Simulation summary

crystal & space group & experimental value & theory & remark & ΔH$_{f}$ [eV per atom] \\
\hline
KThCl$_{5}$ & C2/c & - & r2SCAN+rVV10 & - & -2.43 \\
Sr$_{2}$MgS$_{3}$ & P-3m1 & - & r2SCAN meta-GGA & - & -2.13 \\
Cs$_{2}$BeGeO$_{4}$ & Fddd & - & r2SCAN meta-GGA & - & -2.09 \\
Ta$_{5}$Ru$_{6}$Cu & Immm & - & r2SCAN meta-GGA & - & -0.38 \\
Y$_{2}$Mo$_{3}$O$_{12}$ & Pba2 & - & r2SCAN meta-GGA & - & -2.72 \\
Tl$_{2}$U$_{3}$HfO$_{12}$ & R-3m & - & r2SCAN meta-GGA & - & -2.93 \\
SnF$_{4}$ & I4$_{1}$/amd & SnF4 (I4/mmm): formation enthalpy = -2.463 eV/atom (298.15 K) & r2SCAN meta-GGA & - & -2.62 \\
Ag$_{2}$CuBiO$_{4}$ & P1 & - & RPA@r2SCAN & doubtful: it includes the strain energy of another functional's geometry & -0.41 \\